| compound | symmetry | case | functional | remark | result |
|---|---|---|---|---|---|
| In2GeSe | I-42d | tin on the indium site, growth conditions giving the lowest defect formation energy | r2SCAN+rVV10 with HSE06 band edges | - | defect formation energy at the valence band maximum (q = +1) 0.12 eV; defect formation energy at the valence band maximum (q = 0) 0.61 eV |
| alpha-silicon nitride | - | germanium on the silicon site, Wyckoff position 6c at (0.08, 0.51, 0), growth conditions giving the defect its lowest formation energy | r2SCAN with HSE06 band edges | - | defect formation energy at the valence band maximum (q = 0) 1.16 eV; defect formation energy at the valence band maximum (q = -1) 6.88 eV; defect formation energy at the valence band maximum (q = -2) 11.05 eV |
| normal spinel magnesium orthotitanate | - | aluminum on the magnesium site, growth conditions giving the lowest defect formation energy | r2SCAN with HSE06 band edges | further charges may be stable | defect formation energy at the valence band maximum (q = +1) -4.01 eV; defect formation energy at the valence band maximum (q = 0) 1.32 eV |
| CsPrS2 | R-3m | Pr on Cs's site, in the growth that favours it most | r2SCAN+rVV10 with HSE06 band edges | further charges may be stable | defect formation energy at the valence band maximum (q = +2) -3.18 eV; defect formation energy at the valence band maximum (q = +1) -0.67 eV |
| YIn3S6 | P21/m | Fe on In's site, site 2e at 0.98 0.25 0.7, in the growth that favours it most | r2SCAN with HSE06 band edges | further charges may be stable | defect formation energy at the valence band maximum (q = +3) -0.63 eV; defect formation energy at the valence band maximum (q = +2) -0.11 eV; defect formation energy at the valence band maximum (q = +1) 0.19 eV; defect formation energy at the valence band maximum (q = 0) 0.59 eV; defect formation energy at the valence band maximum (q = -1) 2.48 eV |
| SnGeS3 | P21/c | interstitial hydrogen atom, growth conditions giving the lowest defect formation energy | r2SCAN+rVV10 with HSE06 band edges | - | defect formation energy at the valence band maximum (q = +1) 0.42 eV; defect formation energy at the valence band maximum (q = 0) 2.07 eV; defect formation energy at the valence band maximum (q = -1) 2.65 eV |
| Cd3BeTe4 | P-43m | Li on Cd's site, in the growth that favours it most | r2SCAN+rVV10 with HSE06 band edges | - | defect formation energy at the valence band maximum (q = +1) 1.40 eV; defect formation energy at the valence band maximum (q = 0) 0.85 eV; defect formation energy at the valence band maximum (q = -1) 0.98 eV |
| CuZn2AlSe4 | I-42m | N on Se's site, in the growth that favours it most | r2SCAN with HSE06 band edges | further charges may be stable | defect formation energy at the valence band maximum (q = 0) 2.98 eV; defect formation energy at the valence band maximum (q = -1) 3.40 eV |